## a-BYO3/GaN
r2SCAN with hybrid band edges results
remark: a learned potential made the glass
valence band offset (barrier for holes): 1.34 eV

## cubic VN (100)/orthorhombic PdSe2 (001) interface
r2SCAN+rVV10 with HSE06 band edges results
remark: this method failed a lab check: a barrier's change between two metals on one substrate
p-type Schottky barrier height: 0.46 eV